- Mg3Si4O10(OH)2 (P-1), evaluated at temperature T = 300 K: r²SCAN+rVV10 cubic forces at classical thermal displacements percent of harmonic 14
- InGaN2(100) (Pmc21) [wurtzite (11-20)] on Ge(100) (Fd-3m): r²SCAN+rVV10 work of separation 1.91 J/m², shortest distance across 1.91 Å, interface dipole -0.678 eV
- monoclinic nickel diphosphide: DFT (PBEsol) shear modulus (Hill average) 71.39 GPa, Young's modulus (Hill average) 179.1 GPa, energy relative to the pyrite structure 52.08 meV/atom, Poisson's ratio (Hill average) 0.254, longitudinal speed of sound in a polycrystal 6.790 km/s
- YI2Cl (C2/m): HSE06 hybrid DFT calculated least direct gap 3.88 eV, calculated band gap with spin-orbit coupling 3.60 eV, calculated least direct gap with spin-orbit coupling 3.72 eV
- CsSb4Cl13 (I-4): r²SCAN+rVV10 volume 29.5 Å³ per atom
- La2NiSi3 (Fmmm): r2SCAN meta-GGA plasma frequency 2.66 eV, rms Fermi velocity 2.83 ×10⁵ m/s, resistivity times mean free path 21.7 ×10⁻¹⁶ Ω m², lowest plasma frequency 2.58 eV, highest plasma frequency 2.70 eV, resistivity times mean free path along best axis 19.8 ×10⁻¹⁶ Ω m²
- Ta4W3Al (Pmmm): r2SCAN meta-GGA states at the Fermi level per eV per atom of its element (Ta 5d) 0.41, states at the Fermi level per eV per atom of its element (W 5d) 0.47, states at the Fermi level per eV per atom of its element (Al 3p) 0.24
- RuIr2Zn (P4/mmm): r2SCAN meta-GGA mean interband ε2 from 800 to 2500 nm 66